Calculated properties

tetragonal MgPt2Ag [P4/mmm] was studied in r2SCAN meta-GGA, where its states at the Fermi level per eV per atom of its element (Pt 5d) equals 0.36 and its states at the Fermi level per eV per atom of its element (Ag 4d) equals 0.064.

Within r2SCAN meta-GGA, Sr2Pt4SbAs3 [P-4m2] is found to have a mean Bader charge (Sr) of 1.45 e, a mean Bader charge (Pt) of -0.79 e, a mean Bader charge (Sb) of 0.41 e and a mean Bader charge (As) of -0.05 e.

Within r2SCAN meta-GGA, monoclinic Pd6P [P2_1/c] is found to have a unscreened plasma energy of free electrons of 3.30 eV, a least unscreened plasma energy over polarisations of 3.17 eV, a plasmonic quality −ε1/ε2 at 633 nm of 0.35, a sunlight absorbed by an opaque piece of 37 %, a daylight through a 10 nm film of 26 % and a width of hyperbolic range of 0.00 eV.

Within r²SCAN shifted to the HSE06 gap, rhombohedral LiPb(CO3)2 [R-3] is found to have a refractive index at long wavelengths of 2.27, an electronic permittivity of 5.14, a refractive index at 589 nm of 2.58 and a birefringence at long wavelengths of 0.474.

Within r2SCAN meta-GGA, Zr3FeC [Cmcm] is found to have a largest spin moment within a sphere of 2.56 μB.

Within r²SCAN+rVV10, Ge2SeTe [R3m] (remark: doubtful: the gap is so narrow that the bands may be inverted) is found to have a hole mass (harmonic mean over directions) of 0.341 m_e.

orthorhombic RbAgUS3 [Cmcm] was studied in r²SCAN+rVV10, where its elongation of the equilibrium shape equals 1.01, its flatness of the equilibrium shape equals 1.44, its share of the equilibrium shape on its main form of face equals 43 %, its mean surface energy of the equilibrium shape equals 0.50 J/m², its formation energy of a 5 nm particle equals -1.289 eV per atom and its sphericity of the equilibrium shape equals 0.87.

orthorhombic Ga2SeS2 [Imm2] (temperature: 300 K) was studied in r2SCAN meta-GGA, where its frequency below which heat is carried in 100 nm grains (50%) equals 67 cm-1 and its frequency below which heat is carried in 100 nm grains (90%) equals 119 cm-1.

Mg2InWO6 [P1] was studied in r²SCAN+U, where its hole mass (at 15° from the normal to the ac plane) equals 5.3 m_e, its hole mass (at 13° from a) equals 15 m_e and its hole mass (at 12° from the normal to the ab plane) equals 26 m_e.

columbite manganese(II) niobate (temperature: 600 K) was studied in r²SCAN+U, where its frequency below which heat is carried in 100 nm grains (50%) equals 80 cm-1 and its frequency below which heat is carried in 100 nm grains (90%) equals 264 cm-1.

tetragonal SrPtGa6 [P4/mmm] was studied in r2SCAN meta-GGA, where its elastic constant (C11) equals 128 GPa, its elastic constant (C12) equals 40.9 GPa, its elastic constant (C13) equals 59.6 GPa, its elastic constant (C33) equals 129 GPa, its elastic constant (C44) equals 31.8 GPa and its elastic constant (C66) equals 27.8 GPa.

The (221) surface of orthorhombic Mo2IrB2 [Pnnm] (terminated by B over Mo2B) was studied in r2SCAN meta-GGA, where its surface energy equals 2.49 J/m².

Within r2SCAN meta-GGA, the (100) surface of orthorhombic CrRu6Ga4Al [Immm] is found to have a work function of 4.69 eV.

CsAgOsCl6 [C2] was studied in r²SCAN+rVV10, where its sizes of spin moments (with spin-orbit coupling, Os) equals 1.06 μB.

Within PET-MAD-S 1.6 (machine-learned potential), chalcopyrite CuTlTe2 ((001) biaxial strain, ε = -1%) is found to have a lowest optical phonon at the zone centre (negative if imaginary) of 42.86 cm⁻¹.

The (001) surface of orthorhombic Ba2Hg(BO3)2 [Pbca] was studied in r2SCAN meta-GGA, where its surface ionization energy equals 4.92 eV.

Within r²SCAN+rVV10, monoclinic P2NHF4 [P2_1/c] is found to have an energy above hull of 132 meV/atom, a cohesive energy of 4.00 eV/atom and a density of 2.31 g/cm³.

Within HSE06 hybrid DFT, the (110) surface of AgGaGeO4 [I-4] (ending in O over Ge, from the bulk band edges) is found to have a surface ionization energy of 8.33 eV.

Within DFT (PBEsol), tetragonal Ti2Cd [I4/mmm] (using the Ti2Zn cell parameters) is found to have a lowest optical phonon at the zone centre (negative if imaginary) of 187.8 cm⁻¹.

orthorhombic Cu3Al [Pmmn] was studied in r2SCAN meta-GGA, where its compliances at 0 K (S11) equals 4.44 1/TPa, its compliances at 0 K (S22) equals 8.53 1/TPa, its compliances at 0 K (S33) equals 9.31 1/TPa, its compliances at 0 K (S12) equals -0.66 1/TPa, its compliances at 0 K (S13) equals -1.60 1/TPa and its compliances at 0 K (S23) equals -5.50 1/TPa.

Within r²SCAN with HSE06 band edges, C incorporated on the Sb sublattice in half-Heusler titanium cobalt antimonide (under the most favorable growth conditions for the defect) is found to have a formation energy with Fermi level at valence band top (charge +3) of 3.78 eV, a formation energy with Fermi level at valence band top (charge +2) of 4.31 eV, a formation energy with Fermi level at valence band top (charge +1) of 4.52 eV, a formation energy with Fermi level at valence band top (charge 0) of 4.98 eV and a formation energy with Fermi level at valence band top (charge -1) of 5.47 eV.

Within r²SCAN shifted to the HSE06 gap, K2Ca2PoO6 [C2/m] is found to have a refractive index at long wavelengths of 1.79, an electronic permittivity of 3.21, a refractive index at 589 nm of 1.84, a birefringence at long wavelengths of 0.084, a birefringence at 589 nm of 0.098 and a Abbe number of 20.

trigonal GaAl2P3 [P3m1] (under uniaxial strain of -1.6% in the [0001] direction) was studied in r2SCAN meta-GGA, where its lattice constant a equals 3.877 Å, its lattice constant c equals 9.312 Å, its density equals 2.967 g/cm³, its mean distance to the nearest neighbour equals 2.347 Å, its shortest distance from Al to its first shell of neighbours equals 2.344 Å and its longest distance from Al to its first shell of neighbours equals 2.363 Å.

The (11-20) surface of trigonal ScCo2ZnGe2 [P-3m1] (7.9 Å thin film) was studied in HSE06 hybrid DFT, where its work function equals 4.40 eV.

rutile VO2 [P42/mnm] was studied in GW (G₀W₀@HSE06), where its computed least direct gap equals 1.80 eV, its computed band gap with spin-orbit coupling equals 1.57 eV, its distance between the two spins' valence tops equals 0.63 eV, its distance between the two spins' conduction bottoms equals 0.71 eV, its quasiparticle weight at valence top equals 0.73 and its quasiparticle weight at conduction bottom equals 0.73. In the lab, VO2 (phase not stated) shows a band gap of 0.61 eV (semiconducting phase, from analysis of transport data, electrical measurements).

orthorhombic Ba4Pd3Cu [Pmm2] was studied in r2SCAN meta-GGA, where its interband ε2 (0.5 eV) equals 19, its interband ε2 (0.75 eV) equals 15, its interband ε2 (1 eV) equals 20, its interband ε2 (1.25 eV) equals 19, its interband ε2 (1.5 eV) equals 14 and its interband ε2 (2 eV) equals 11.

Within r²SCAN+D4, rhombohedral Hf2Al4C5 [R-3m] is found to have a volume of 11.7 Å³ per atom.

Within r2SCAN meta-GGA, GaAl3Sb4 [Amm2] is found to have a volume of 29.3 Å³ per atom.

Within r2SCAN meta-GGA, hexagonal TiRhSn [P6_3/mmc] is found to have a field gradient Vzz (Ti) of -3.87 ×10²¹ V/m², a field gradient's asymmetry (Ti) of 0.00, a quadrupole coupling size (Ti) of 23.1 MHz, a highest NQR line (Ti) of 4.95 MHz, a field gradient Vzz (Rh) of 6.02 ×10²¹ V/m² and a field gradient's asymmetry (Rh) of 0.00.

Within r2SCAN meta-GGA, orthorhombic PuIn5 [Cmmm] is found to have a net moment of 0.00 μB per atom.

WMoSeS3 [P3m1] (at 600 K) was studied in r²SCAN+rVV10, where its lattice thermal conductivity (a) equals 53 W/(m K), its lattice thermal conductivity (b) equals 53 W/(m K) and its lattice thermal conductivity (c) equals 0.69 W/(m K).

orthorhombic MnFeCo2 [Imm2] was studied in r2SCAN meta-GGA, where its elastic constant (C44) equals 66.6 GPa, its elastic constant (C55) equals 123 GPa and its elastic constant (C66) equals 150 GPa.